{"formula": "GaInAg2O4", "sg": "P-3m1, #164", "xc": "DFT (PBEsol)", "remark": "doubtful", "hole mass (harmonic mean over directions) [m_e]": 1.253}
{"formula": "C2H6Zn", "sg": "P2_1/c, #14", "xc": "GLLB-SC", "remark": "doubtful", "hole mass (harmonic mean over directions) [m_e]": 2.301}
{"formula": "S", "sg": "P3_221, #154", "xc": "TASK", "hole mass (harmonic mean over directions) [m_e]": 1.613}
{"formula": "LiKRbAs", "sg": "P2_1/m, #11", "xc": "rev-vdW-DF2", "remark": "doubtful", "hole mass (harmonic mean over directions) [m_e]": 3.753}
{"formula": "Rb2Cs2TeHI", "sg": "Imm2, #44", "xc": "PBEsol+D3(BJ)", "hole mass (harmonic mean over directions) [m_e]": 1.048, "energy of mixing from Cs4TeHI and Rb4TeHI in the I4mm structure [meV/atom]": 6.931}
{"formula": "NbGaBr6", "sg": "R-3", "xc": "TM", "hole mass (harmonic mean over directions) [m_e]": 0.948}
{"formula": "Ga3AlCd4As4S4", "sg": "R3m, #160", "xc": "DFT (r2SCAN)", "hole mass (harmonic mean over directions) [m_e]": 0.184, "energy of mixing from CdGaAsS and CdAlAsS in the R3m structure [meV/atom]": 0.649}
{"formula": "C10H6Cl2N2S2", "sg": "P-1, #2", "case": "under 2 GPa", "xc": "PBEsol+D3(BJ)", "hole mass (harmonic mean over directions) [m_e]": 3.500}